First-principles data

IrCu3 [Pmm2, #25] was studied in AM05, where its cell volume per atom equals 12 Å^3/atom. NaB(OH)4 [P212121] was studied in r²SCAN, where its peak electromechanical coupling k² of the shear thickness mode equals 11.8 %, its highest e31,f under substrate clamping equals 0.55 C/m2 and its largest energy harvesting figure of merit e31,f²/ε equals 4.9 GPa. Within r²SCAN, Nb4GeB2As [P-6m2, #187] is found to have an E_f of -0.7 eV/atom. AgBSe2 [I-42d, #122] was studied in r²SCAN, where its powder SHG coefficient equals 21.4 pm/V, its maximum SHG coefficient d for parallel pump and harmonic polarizations equals 29.2 pm/V and its Miller's rule coefficient Δ equals 0.060 pm/V.